[r2SCAN] tetragonal spinel LiZnNbO₄, for T = 300 K: lattice thermal conductivity (a) = 4.9 W/(m K), lattice thermal conductivity (b) = 4.9 W/(m K), lattice thermal conductivity (c) = 5.4 W/(m K)